When Mg2InN (space group Pmmn) is calculated with r2SCAN, the total moment μ_tot is 0.00 μB per formula unit.

We ran r2SCAN+rVV10 on C18H38FeN14Ni (space group P-1) and found that its net moment is 2.00 μB/formula unit.